Simulation summary

With r2SCAN meta-GGA, we obtain for the (0001) surface of Hf4N5 (space group R-3m) (remark: on (0001), O next to Hf, H to Hf and N) a kinetic barrier to dissociation of surface-bound H₂O with the r2SCAN meta-GGA of 0.37 eV and an E_TS(H₂O dissociation, r²SCAN) of -0.17 eV.